BaAgSeF (P4/nmm), temperature: 300, bands: hse06, carriers: electrons, doping: 19 by AMSET (r2SCAN's bands fitted to HSE06's, without spin-orbit coupling) => μn at room temperature from AMSET 36 cm2/V·s, AMSET electron mobility along the second-best axis at room temperature 40 cm2/V·s, Fröhlich scattering fraction for electrons in the impurity-free crystal at room temperature 100 %, electron POP scattering rate at room temperature (undoped crystal) 142.5 per ps, electron mobility at n = 10¹⁹ cm⁻³ and 300 K (AMSET) 84 cm2/V·s, electrical conductivity at an electron concentration of 10¹⁹ cm⁻³ and 300 K (AMSET) 135 S/cm